Fm-3m La(100) on P21 HfZrO4(001) [ferroelectric hafnia (100)] / r2SCAN+rVV10 / shortest interatomic distance across the interface: 2.41 Å / interface dipole: -1.11 eV
SnS2 on SnSb2Te4 / r2SCAN+rVV10 (remark: unreliable, as it has next to no gap) / interlayer adhesion energy: 13.8 meV/Å^2 / interface spacing: 3.48 Å
FeCo₄Ge (space group C2/m, monoclinic) / r2SCAN / free-carrier plasma frequency: 5.26 eV / √⟨v_F²⟩: 4.15 ×10⁵ m/s / interconnect figure of merit ρλ: 10.1 ×10⁻¹⁶ Ω m² / plasma frequency along the direction where it is lowest: 4.63 eV / largest principal value of ω_p: 5.64 eV / ρλ product along the best axis: 8.28 ×10⁻¹⁶ Ω m²
AgIrTe₄ (space group P2/m, monoclinic) / r2SCAN+rVV10 / V_zz(Ag): 10.1 ×10²¹ V/m² / EFG asymmetry (Ag): 0.20